{"compound": "thallium tantalum sulfide Tl3TaS4", "space_group": "R32, rhombohedral", "method": "r²SCAN", "density [g/cm³]": 5.63, "energy above competing phases [meV/atom]": 25, "cohesive energy [eV/atom]": 4.05}
{"compound": "Li-Mg-In compound LiMg2In2", "space_group": "R-3m, rhombohedral", "method": "r²SCAN+rVV10", "formation energy [eV/atom]": -0.10}